We ran r²SCAN on ordered Si1.5Ge0.5C3 [Cm, monoclinic] (uniaxially strained by +2.4% along [100], zero transverse strain) and found that its 50th-percentile optical transition energy is 7.248 eV, its strain-induced change in total energy is 9.931 meV per atom and its uniaxial stress σ (positive in tension) is 13.20 GPa. We ran GAM on NiN4H6O4 [C2/m] (at 4 GPa) and found that its 50th-percentile optical transition energy is 4.996 eV. We ran HSE06+BSE on Li2SrPbSb2 [P-3m1, trigonal] and found that its 50th-percentile optical transition energy is 2.043 eV. When Sr2CrTaO6 [I4/m] is calculated with GW (G0W0 from r2SCAN) (remark: not the ground state), the 50th-percentile optical transition energy is 9.031 eV. We ran r²SCAN on ZnHgV2O7 [C2, monoclinic] and found that its 50th-percentile optical transition energy is 5.938 eV and its ΔE_mix vs. C2/m Zn2V2O7 and C2/m Hg2V2O7 is -4.332 meV per atom. When MgY2HfO6 [R3] is calculated with PBEsol, the 50th-percentile optical transition energy is 8.873 eV. We ran TASK on LaCuSe2 [P63/mmc, hexagonal] and found that its 50th-percentile optical transition energy is 6.566 eV. We ran PBEsol on Mg5CdO6 [P-6m2, hexagonal] (at the lattice parameters of Mg5ZnO6) and found that its 50th-percentile optical transition energy is 9.486 eV. When ordered Hf0.75Zr0.25Se2 [R-3m, rhombohedral] is calculated with LDA, the 50th-percentile optical transition energy is 2.332 eV. We ran rev-vdW-DF2 on HfSn2PtS8 [P3m1, trigonal] (+2.4% (0001) biaxial strain) and found that its 50th-percentile optical transition energy is 3.741 eV, its strain-induced change in total energy is 12.08 meV per atom and its average in-plane stress (tensile positive) is 3.653 GPa. When CdNb2O6 [C2/m, monoclinic] is calculated with LAK, the 50th-percentile optical transition energy is 7.735 eV. We ran r²SCAN on Y2S3 [Fddd] and found that its 50th-percentile optical transition energy is 6.194 eV.